Task: estimate the r2SCAN result for LuHf2IrGeAs (Pmmn).
Answer: volume of the unit cell 475.0 Å³, number of atoms in the cell 24 and volume per atom 19.79 Å³

Task: estimate the PBEsol result for TaTi2Mo9 (Immm).
Answer: unit cell volume 370.8 Å³, number of formula units Z 2 and volume per atom 15.45 Å³

Q: What does r2SCAN give for potassium magnesium carbonate (R-3m)?
A: The cell volume V (hexagonal axes) is 395.3 Å³, the number of formula units Z is 3 and the volume per atom is 11.98 Å³.

Q: What does SG4 give for PdSnSe2 (R-3m)?
A: The unit cell volume (hexagonal axes, Z = 3) is 246.6 Å³ and the volume per atom is 20.55 Å³.

Task: estimate the r2SCAN result for Na2InO2F (Pmmn).
Answer: unit cell volume 146.8 Å³ and number of atoms in the cell 12

Q: What does r2SCAN give for PbSi4CGe4 (Imm2)?
A: The volume of the unit cell (Z = 2) is 411.8 Å³.

Q: What does r²SCAN+rVV10 give for NaAgO2 (Cmcm)?
A: The cell volume is 222.6 Å³ and the number of atoms in the cell is 16.

Q: What does r2SCAN give for CoIrZnAl (F-43m)?
A: The cell volume (Z = 4) is 204.6 Å³.

Q: What does PBEsol give for W3Al (P4/nmm)?
A: The unit-cell volume (8 atoms) is 123.2 Å³.

Task: estimate the r²SCAN+U result for Cr8O21 (P-1).
Answer: unit cell volume 406.0 Å³ and number of formula units Z 1

Q: What does GFN1-xTB (tight binding) give for SnSi4C5 (P3m1)?
A: The unit cell volume is 116.6 Å³ and the number of formula units Z is 1.

Q: What does PBEsol give for GaAlAs2 (F-43m)?
A: The cell volume is 1472 Å³, the number of formula units Z is 16 and the volume per atom is 23.00 Å³.

Task: estimate the OFR2 result for SrZn2Sn2 (P21/m).
Answer: unit cell volume 236.1 Å³, number of formula units Z 2 and volume per atom 23.61 Å³

Task: estimate the Stillinger-Weber (force field) result for Zn2CdHgS3Se (Amm2).
Answer: cell volume V 369.0 Å³, number of atoms in the cell 16 and volume per atom 23.06 Å³

Task: estimate the HSE06 result for Mg2AlNb6C3 (Cm).
Answer: unit-cell volume 365.7 Å³, number of formula units Z 2 and volume per atom 15.24 Å³

Q: What does r2SCAN give for ZrCrW (P-4m2)?
A: The unit-cell volume (Z = 4) is 201.5 Å³ and the volume per atom is 16.80 Å³.

Task: estimate the PET-MAD-S 1.6 (machine-learned potential) result for CdSbS2Br (C2/m).
Answer: unit cell volume 506.8 Å³, number of atoms in the cell 20 and volume per atom 25.34 Å³

Q: What does r2SCAN give for FeIrRh3 (Cm) (remark: not the ground state)?
A: The unit cell volume is 136.2 Å³ and the number of formula units Z is 2.

Task: estimate the GFN1-xTB (tight binding) result for Sn4Ge3C (P-43m).
Answer: volume of the unit cell (Z = 1) 192.4 Å³

Task: estimate the SCAN result for potassium amide (P21/m).
Answer: unit cell volume (Z = 2) 102.9 Å³ and volume per atom 12.86 Å³

Task: estimate the HSE06 result for sodium triborate (P21/c).
Answer: conventional cell volume 1217 Å³, number of formula units Z 12 and volume per atom 11.27 Å³

Task: estimate the r²SCAN+D4 result for Nd3Ga3Ge2O10S3 (P-62c).
Answer: unit-cell volume (42 atoms) 638.8 Å³

Q: What does SevenNet-0 (machine-learned potential) give for TaW8 (I4/mmm)?
A: The volume of the unit cell is 295.1 Å³ and the number of formula units Z is 2.

Q: What does r²SCAN+rVV10 give for Cs2Au3Sb3 (C2)?
A: The conventional cell volume (Z = 2) is 539.0 Å³.

Q: What does N12 give for InBiTe2 (R-3m)?
A: The conventional cell volume (hexagonal axes) is 399.1 Å³, the number of atoms in the cell is 12 and the volume per atom is 33.26 Å³.

Q: What does r²SCAN+D3(BJ) give for Be2SeTe (I-42d)?
A: The unit-cell volume is 311.1 Å³, the number of formula units Z is 4 and the volume per atom is 19.44 Å³.

Q: What does r2SCAN give for glaserite-type Na2BaMg(PO4)2 (P-3m1)?
A: The unit-cell volume is 170.7 Å³, the number of atoms in the cell is 14 and the volume per atom is 12.19 Å³.

Q: What does r2SCAN give for TaNb5N6 (P-6m2)?
A: The unit cell volume is 127.7 Å³, the number of atoms in the cell is 12 and the volume per atom is 10.64 Å³.

Q: What does PET-MAD-S 1.6 (machine-learned potential) give for BaRaCaTeO6 (F-43m)?
A: The unit cell volume is 607.0 Å³ and the number of atoms in the cell is 40.

Q: What does PBEsol give for CrPt6Ga (P4/mmm)?
A: The unit cell volume is 116.4 Å³, the number of atoms in the cell is 8 and the volume per atom is 14.55 Å³.

Q: What does r²SCAN+rVV10 give for Ba3SrNb2O9 (P-3m1)?
A: The unit-cell volume is 231.6 Å³, the number of atoms in the cell is 15 and the volume per atom is 15.44 Å³.

Q: What does PBEsol give for Co4Pt3Ni3 (P3m1)?
A: The unit cell volume is 121.8 Å³ and the number of atoms in the cell is 10.